Calculated properties

crystal; symmetry; functional; result
Al₃GaO₆; R-3, no. 148; DFT (PBE); "unit cell volume (hexagonal axes) 287.5 Å³; number of formula units Z 3"
Ga2Te3; I41md; PET-OMat-S (machine-learned potential); unit cell volume (Z = 4) 745.0 Å³
TmS; P63/mmc; DFT (r2SCAN); unit cell volume (12 atoms) 239.5 Å³
ZnAl7; R-3m; DFT (LDA); "unit cell volume (hexagonal axes) 372.6 Å³; number of atoms in the cell 24"
Al₂Pt₈Ni; C2/m, no. 12; DFT (r2SCAN); "unit cell volume 321.6 Å³; number of atoms in the cell 22"
CrMn₅; Cmmm, no. 65; DFT (r2SCAN); unit cell volume (Z = 2) 127.4 Å³
Mn₂CrMgB₄; Pmmm, no. 47; OFR2; "unit cell volume 71.43 Å³; number of formula units Z 1"
ZrFe4Si2; P42/mnm; DFT (PBEsol); "unit cell volume (14 atoms) 171.4 Å³; volume per atom 12.24 Å³"
Ta₂Na₂Se₃S; P3m1, no. 156; hybrid DFT (HSE06); unit cell volume (8 atoms) 154.7 Å³
MgCdZn2; I4/mmm; DFT (LDA); "unit cell volume 131.5 Å³; number of formula units Z 2; volume per atom 16.43 Å³"
CoAsS; P21/c; DFT (r2SCAN); "unit cell volume 175.9 Å³; number of formula units Z 4; volume per atom 14.66 Å³"
AlGaZn₂Li; I-4m2, no. 119; DFT (r2SCAN); "unit cell volume (10 atoms) 173.5 Å³; volume per atom 17.35 Å³"
MgSc2Cu; P4/mmm; MACE-MPA-0 (machine-learned potential); "unit cell volume 81.67 Å³; number of formula units Z 1"
BeAl2Rh3; P-3m1; PET-OMAD-S (machine-learned potential); "unit cell volume 73.81 Å³; number of atoms in the cell 6"
TiVO4; I-4m2; DFT (PBEsol); "unit cell volume 131.2 Å³; number of formula units Z 2"
Co₆MgGe₆; Immm, no. 71; DFT (r2SCAN); "unit cell volume 332.5 Å³; number of atoms in the cell 26"
InPd₆Ta; P4/mmm, no. 123; DFT (r2SCAN); "unit cell volume 125.2 Å³; number of formula units Z 1"
Cu₂PbO₂; I4₁/amd, no. 141; DFT (PBEsol); "unit cell volume 293.9 Å³; number of formula units Z 4"
Be₂Cd₃SSe₄; R3m, no. 160; SevenNet-l3i5 (machine-learned potential); "unit cell volume (hexagonal axes) 720.8 Å³; number of atoms in the cell 30"
NaPt2RhO6; R3; DFT (r2SCAN); unit cell volume (hexagonal axes, 30 atoms) 417.6 Å³
Ga₄CaAs₄; P-3m1, no. 164; r²SCAN+rVV10; "unit cell volume (9 atoms) 203.8 Å³; volume per atom 22.65 Å³"
Sn₅Si₃; P-43m, no. 215; GFN1-xTB (tight binding); "unit cell volume (8 atoms) 231.5 Å³; volume per atom 28.94 Å³"
Ti₂YLaO₆; Pmc2₁, no. 26; r²SCAN+U; "unit cell volume (Z = 2) 243.2 Å³; volume per atom 12.16 Å³"
NiFe₇; P-6m2, no. 187; EAM (force field); "unit cell volume 94.56 Å³; number of formula units Z 1; volume per atom 11.82 Å³"
Mg3Na2P2S; P4/mmm; WC; unit cell volume (8 atoms) 150.9 Å³
UDyPb₂S₆; R3, no. 146; r²SCAN+rVV10; "unit cell volume (hexagonal axes) 795.3 Å³; number of atoms in the cell 30; volume per atom 26.51 Å³"
Ni₂GeSi; Pmc2₁, no. 26; MACE-MPA-0 (machine-learned potential); "unit cell volume 102.9 Å³; number of atoms in the cell 8; volume per atom 12.87 Å³"
GaScN₂; R-3m, no. 166; DFT (PBE); "unit cell volume (hexagonal axes) 127.2 Å³; number of atoms in the cell 12"
YLuO₂Cl₂; P4mm, no. 99; r²SCAN+rVV10; unit cell volume (Z = 1) 97.38 Å³
cristobalite-type BPO₄; -; optB88-vdW; "unit cell volume 125.6 Å³; number of atoms in the cell 12; volume per atom 10.47 Å³"
Li₃PS₂Se₂; Fmm2, no. 42; DFT (PBE); "unit cell volume 700.4 Å³; number of formula units Z 4"
BeCsBr₃; C2/m, no. 12; optPBE-vdW; "unit cell volume 671.7 Å³; number of formula units Z 4; volume per atom 33.58 Å³"